Mn3Te4 [C2/m]; r2SCAN; average QTAIM charge of Mn 0.98 e; average QTAIM charge of Te -0.73 e
Ga2InPd8 [C2/m]; r2SCAN; average QTAIM charge of Pd -0.27 e; average QTAIM charge of In 0.79 e; average QTAIM charge of Ga 0.70 e
FeNi2O6Pd [R3]; r2SCAN+U; average QTAIM charge of Ni 1.41 e; average QTAIM charge of Fe 1.91 e; average QTAIM charge of Pd 1.49 e; average QTAIM charge of O -1.03 e
FrH3Si [Pnma]; r2SCAN; average QTAIM charge of Fr 0.83 e; average QTAIM charge of Si 1.36 e; average QTAIM charge of H -0.73 e
Ba3OSb2 [Pbam]; r2SCAN+rVV10; average QTAIM charge of Ba 1.34 e; average QTAIM charge of Sb -1.29 e; average QTAIM charge of O -1.45 e
Mo2O15P4 [P21/c]; r2SCAN+U; average QTAIM charge of Mo 2.73 e; average QTAIM charge of P 3.92 e; average QTAIM charge of O -1.41 e
CaLa3Co8P8 [P4/mmm]; r2SCAN; average QTAIM charge of Ca 1.38 e; average QTAIM charge of La 1.55 e; average QTAIM charge of Co 0.08 e; average QTAIM charge of P -0.83 e
Au2Ba6Ir [Pnnm]; r2SCAN; average QTAIM charge of Ba 0.89 e; average QTAIM charge of Ir -2.11 e; average QTAIM charge of Au -1.62 e
WNi14Al [P4/mmm]; r2SCAN; average QTAIM charge of W 0.81 e; average QTAIM charge of Ni -0.21 e; average QTAIM charge of Al 2.10 e
C2EuN2S2 [C2/c]; r2SCAN; average QTAIM charge of Eu 1.64 e; average QTAIM charge of C 0.53 e; average QTAIM charge of N -1.48 e; average QTAIM charge of S 0.13 e
CuPd3Zn6 [P21/m]; r2SCAN; average QTAIM charge of Pd -0.55 e; average QTAIM charge of Cu -0.12 e; average QTAIM charge of Zn 0.30 e
Al9Ca3Pd2 [Immm]; r2SCAN; average QTAIM charge of Ca 1.32 e; average QTAIM charge of Pd -2.04 e; average QTAIM charge of Al 0.01 e
Ag5CaSn2 [Immm]; r2SCAN; average QTAIM charge of Ca 1.44 e; average QTAIM charge of Ag -0.25 e; average QTAIM charge of Sn -0.08 e
Pd4RhY [Cmmm]; r2SCAN; average QTAIM charge of Y 1.90 e; average QTAIM charge of Rh -0.29 e; average QTAIM charge of Pd -0.40 e
SrPdAgSb2 [P4/nmm]; r2SCAN; average QTAIM charge of Sr 1.45 e; average QTAIM charge of Pd -0.74 e; average QTAIM charge of Ag -0.18 e; average QTAIM charge of Sb -0.27 e
Mg6InSn12 [R-3]; r2SCAN; average QTAIM charge of Mg 1.46 e; average QTAIM charge of In -0.73 e; average QTAIM charge of Sn -0.67 e